First-principles data

r²SCAN predicts that Ba8GaRh7F40 [P-1] has a net moment of 0.00 μB/formula unit. r²SCAN+rVV10 gives silver selenate [Fddd, #70] a net moment of 0.00 μB/formula unit. r²SCAN gives ReAlSi [P4/mmm, #123] a net moment of 0.00 μB/formula unit. PBE+U gives BaCoF4 [Cmc21, #36] a net moment of 0.00 μB/formula unit.